{"compound": "SnCd₄GeO₈", "space_group": "No. 12", "method": "r2SCAN", "conduction-band effective mass [m_e]": 0.20}
{"compound": "WZnF₆", "space_group": "No. 148", "method": "r2SCAN+U", "conduction-band effective mass [m_e]": 24.00}
{"compound": "BNH2", "space_group": "P43212", "method": "r2SCAN+D3(BJ)", "conduction-band effective mass [m_e]": 1.74}
{"compound": "PuB₃H₁₂", "space_group": "No. 226", "method": "r2SCAN", "conduction-band effective mass [m_e]": 25.00}
{"compound": "C12H28N6NiO6", "space_group": "P-1", "method": "r2SCAN+rVV10", "conduction-band effective mass [m_e]": 8.40}
{"compound": "Li₃PS₂O₂", "space_group": "No. 42", "method": "TASK", "remark": "doubtful", "conduction-band effective mass [m_e]": 0.69}
{"compound": "Rb2CrBrCl3", "space_group": "Aea2", "method": "r2SCAN+U+rVV10", "conduction-band effective mass [m_e]": 2.10}
{"compound": "CaLaAuTe3", "space_group": "Cmcm", "method": "r2SCAN+rVV10", "conduction-band effective mass [m_e]": 0.60}
{"compound": "MoTaRa₂O₆", "space_group": "No. 225", "method": "r2SCAN+U", "conduction-band effective mass [m_e]": 0.66}
{"compound": "SrCF", "space_group": "No. 12", "method": "r2SCAN", "conduction-band effective mass [m_e]": 0.91}
{"compound": "KTlBa2F8", "space_group": "P2/m", "method": "r2SCAN", "conduction-band effective mass [m_e]": 1.20}
{"compound": "C18H18N2O6", "space_group": "P-1", "method": "r2SCAN+rVV10", "conduction-band effective mass [m_e]": 2.80}